DFT results

NaCuO (I4/mmm), T = 300 K by r2SCAN meta-GGA → median mean free path of heat carriers 29 nm, κ-weighted median phonon speed 2.1 km s⁻¹, median relaxation time of heat-carrying phonons 12 ps